First-principles data

formula	space group	case	functional	density of electronic states g(E) within roughly 0.2 eV on either side of the Fermi level [states/eV per atom]	mean biaxial stress (tension positive) [GPa]
ordered Sn0.5Ge0.25Si0.25	R-3m	+2.4% biaxial strain in the (11-20) plane, other dimensions held	DFT-r2SCAN	0.114	2.919